r2SCAN meta-GGA predicts that cubic AlCr4Se8 (F-43m, No. 216) has a largest atomic moment of 2.85 μB, a magnetisation of 0.45 T, a size of the spin polarisation at Fermi level of 100 % and a lead of parallel spins over the best other order of 15 meV per magnetic atom.
r2SCAN meta-GGA predicts that infinite-layer NdNiO2 (remark: 4f moments left out) has a largest atomic moment of 0.98 μB, a magnetisation of 0.00 T, a size of the spin polarisation at Fermi level of 0.00 % and a lead of parallel spins over the best other order of -65 meV per magnetic atom.
r2SCAN+rVV10 gives orthorhombic MnSnS2 (Pmn2_1, No. 31) a largest atomic moment of 4.13 μB, a magnetisation of 0.00 T and a lead of parallel spins over the best other order of -189 meV per magnetic atom.
r2SCAN+U gives monoclinic CuSO4 (C2/c, No. 15) a largest atomic moment of 0.76 μB, a magnetisation of 0.00 T and a lead of parallel spins over the best other order of -10 meV per magnetic atom. Experiment gives CuSO4 (Pnma) an ordered moment of 0.83 μB (for Cu, 4.2 K).